Calculated properties

- Tl6Ti2O6Se (space group C2/m): r²SCAN+rVV10 total spin moment 0.00 μB/formula unit
- La3Mn4Sn4 (space group Immm): r2SCAN total spin moment 0.00 μB per formula unit
- Mg4VO5 (space group C2/m): HSE06 total magnetic moment 0.00 μB/formula unit
- Ga(IO3)3 (space group P63): HSE06+D3 total spin moment per formula unit 0.00 μB